Computed values

With r2SCAN meta-GGA, we obtain for Sc$_{8}$C$_{3}$OS$_{4}$ [R$\bar{3}$m] a mean atoms-in-molecules (AIM) basin volume for Sc of 9.8 Å³, a mean atoms-in-molecules (AIM) basin volume for C of 17.9 Å³, a mean atoms-in-molecules (AIM) basin volume for O of 14.5 Å³ and a mean atoms-in-molecules (AIM) basin volume for S of 23.0 Å³.
With r2SCAN meta-GGA, we obtain for crystalline Hf$_{3}$Al in contact with a-HfSiO$_{4}$, with 2 interfacial O atoms per nm² (remark: a learned potential made the glass) a Φ$_{m}$ of the separated electrode of 3.904 eV and a work of separation W$_{sep}$ without relaxation of 2.611 J m⁻².
Calculations on alpha-tribasic sodium phosphate with r2SCAN meta-GGA (remark: without LO-TO splitting) yield a top zone-centre optical mode of 1099 cm-1.
Calculations on Fe$_{3}$CoS$_{4}$ [I$\bar{4}$2m] with DFT-LDA yield a volume per atom of 15 Å3/atom.